Computed values

With HSE06, we obtain for La$_3$Au$_3$Bi$_3$As (lanthanum gold bismuth arsenide) in R3c a conventional cell volume (hexagonal axes) of 1604 Å³ and a number of formula units Z of 6.
With r2SCAN+D3(BJ)-ATM, we obtain for the Sc-Pd-Cu compound ScPdCu in Cmcm a conventional cell volume (Z = 4) of 193.3 Å³.